Calculated properties

rhombohedral AgBiSe2, silver antisite on the bismuth site (AgBi); HSE (remark: further charges may be stable); acceptor level (-/0) above E_v: 0.00 eV; acceptor level (-/0) below E_c: 0.72 eV; double acceptor level (2-/-) above E_v: 0.00 eV; double acceptor level (2-/-) below E_c: 0.72 eV
SrCa5O6 (C2/m, monoclinic), chlorine-on-oxygen substitution (ClO), 8j site at (0.24, 0.33, 0.75); HSE; donor level (0/+) above E_v: 5.16 eV; donor level (0/+) below E_c: 0.03 eV
Ca2Ge3O8 (C2/m), Sb on Ge's site, site 4h at 0 0.26 0.5; DD-RSH-CAM; transition level (-/+) above E_v: 5.67 eV; transition level (-/+) below E_c: 1.20 eV
MoO3-II (P2_1/m, monoclinic), sulfur-on-oxygen substitution (SO), 2e Wyckoff site, (x, y, z) = (0.6, 0.25, 0.18); HSE; transition level (3+/4+) above E_v: 1.59 eV; transition level (3+/4+) below E_c: 1.95 eV; acceptor level (-/0) above E_v: 2.87 eV; acceptor level (-/0) below E_c: 0.67 eV
wurtzite GaN (P63mc), C on Ga's site next to interstitial H; r²SCAN; transition level (0/2+) above E_v: 1.64 eV
Sr6Sc2Al4O15 (C2), Al vacancy, site 4c at 0.19 0.04 0.76; r²SCAN with HSE06 band edges (remark: further charges may be stable); transition level (2-/0) above E_v: 1.87 eV; transition level (2-/0) below E_c: 3.90 eV; triple acceptor level (3-/2-) above E_v: 2.05 eV; triple acceptor level (3-/2-) below E_c: 3.72 eV
orthorhombic perovskite YGaO3, silicon-on-gallium substitution (SiGa); HSE; donor level (0/+) above E_v: 5.80 eV; donor level (0/+) below E_c: 0.02 eV
Mg2HgZnS4 (I-42m, tetragonal), aluminum-on-zinc substitution (AlZn); HSE (remark: further charges may be stable); donor level (0/+) above E_v: 2.75 eV; donor level (0/+) below E_c: 0.04 eV
SnGe3O8 (Immm, orthorhombic), germanium antisite on the tin site (GeSn); DD-RSH-CAM; double donor level (+/2+) above E_v: 0.70 eV; double donor level (+/2+) below E_c: 3.96 eV; donor level (0/+) above E_v: 1.04 eV; donor level (0/+) below E_c: 3.62 eV
Ba3Si2B6O16 (P-1, triclinic), boron vacancy defect (VB), Wyckoff 2i, at 0.48 0.09 0.25 in direct coordinates; r²SCAN with HSE06 band edges (remark: further charges may be stable); triple acceptor level (3-/2-) above E_v: 2.88 eV; triple acceptor level (3-/2-) below E_c: 4.50 eV
Mg2Pt3O8 (C2/m, monoclinic), aluminum-on-magnesium substitution (AlMg); HSE; donor level (0/+) above E_v: 1.90 eV; donor level (0/+) below E_c: 1.14 eV; acceptor level (-/0) above E_v: 2.36 eV; acceptor level (-/0) below E_c: 0.68 eV
Ag2BeGeS4 (I-4, tetragonal), lithium-on-beryllium substitution (LiBe); r²SCAN with HSE06 band edges; acceptor level (-/0) above E_v: 0.20 eV; acceptor level (-/0) below E_c: 2.46 eV
MgSiO3 ilmenite, silicon vacancy defect (VSi); r²SCAN with HSE06 band edges (remark: further charges may be stable); transition level (4-/3-) above E_v: 5.08 eV; transition level (4-/3-) below E_c: 3.06 eV
BaSrO2 (R-3m), Cl on O's site; HSE; donor level (0/+) above E_v: 4.00 eV; donor level (0/+) below E_c: 0.00 eV
β-NaGaO2, nitrogen-on-oxygen substitution (NO), on the 4a site, fractional coordinates 0.11, 0.16, 0.44; r²SCAN with HSE06 band edges; donor level (0/+) above E_v: 1.11 eV; donor level (0/+) below E_c: 3.55 eV; acceptor level (-/0) above E_v: 3.10 eV; acceptor level (-/0) below E_c: 1.56 eV
CaSeO4 (I41/a), N on O's site; r²SCAN with HSE06 band edges (remark: further charges may be stable); triple donor level (2+/3+) above E_v: 1.28 eV; triple donor level (2+/3+) below E_c: 4.49 eV; double donor level (+/2+) above E_v: 1.86 eV; double donor level (+/2+) below E_c: 3.92 eV; donor level (0/+) above E_v: 2.33 eV; donor level (0/+) below E_c: 3.45 eV
a-Ge33.33O66.67, molybdenum-on-germanium substitution (MoGe), arithmetic mean over sites; r²SCAN (remark: the same calculation in HSE06 failed its lab check; a learned potential made the glass); double donor level (+/2+) above E_v: 1.35 eV; donor level (0/+) above E_v: 2.87 eV; acceptor level (-/0) above E_v: 3.93 eV
CaZnOS (P6_3mc, hexagonal), zinc vacancy defect (VZn); DD-RSH-CAM (remark: further charges may be stable); double acceptor level (2-/-) above E_v: 2.42 eV; double acceptor level (2-/-) below E_c: 2.55 eV
alpha-Al2O3 (R-3c), Ge on Al's site next to Ge on Al's site; r²SCAN (remark: some electrons of Ge_Al–Ge_Al(-4) may be the host's own); transition level (4-/2-) above E_v: 7.15 eV
TlCd(NO2)3 (R3), interstitial Tl; HSE; donor level (0/+) above E_v: 2.69 eV; donor level (0/+) below E_c: 1.16 eV
a-Al25Hf12.5O62.5, tantalum-on-hafnium substitution (TaHf), arithmetic mean over sites; r²SCAN (remark: the same calculation in HSE06 failed its lab check; a learned potential made the glass); donor level (0/+) above E_v: 3.51 eV; acceptor level (-/0) above E_v: 4.03 eV
scheelite-type LaAsO4, nitrogen-on-oxygen substitution (NO); HSE; triple donor level (2+/3+) above E_v: 1.31 eV; triple donor level (2+/3+) below E_c: 4.96 eV; acceptor level (-/0) above E_v: 2.79 eV; acceptor level (-/0) below E_c: 3.48 eV
quartz (SiO2) (P3_221, trigonal), aluminum-on-silicon substitution (AlSi); r²SCAN with HSE06 band edges (remark: further charges may be stable); acceptor level (-/0) above E_v: 2.55 eV; acceptor level (-/0) below E_c: 5.23 eV
cubic Y2O3, silicon–silicon complex (SiY–SiY); r²SCAN; triple donor level (2+/3+) above E_v: -0.12 eV